compound & space group & theory & incompressibility [GPa] & measured \\
\hline
Y2VRu3 intermetallic & P63/mmc & r²SCAN & 155 & - \\
titanium antimonide (Ti7Sb) & I4/mmm & PET-MAD-S 1.6 (machine-learned potential) & 100 & - \\
Li2HgSiTe4 & I-42m & GGA-PBEsol & 30 & - \\
Sc3RuZn8 intermetallic & R3m & r²SCAN & 103 & - \\
PdAg5Au2 intermetallic & Cm & r²SCAN & 123 & - \\
spinel ZnGa2O4 & Fd-3m & BEEF-vdW & 161 & bulk modulus = 233 GPa (spinel) \\
Ba4CuAg3 intermetallic & Pmm2 & r²SCAN & 22 & - \\
La2PtGa & Amm2 & SevenNet-l3i5 (machine-learned potential) & 61 & - \\
molybdenum technetium silicide (Mo3Tc2Si3) & Ibam & r²SCAN & 264 & - \\
Rh2O3 & Pbcn & r²SCAN & 263 & - \\
CuSeCl5 & C2 & r2SCAN+U+rVV10 & 18 & - \\
Rh6Sn3B2Bi2 & P-62m & r²SCAN & 151 & - \\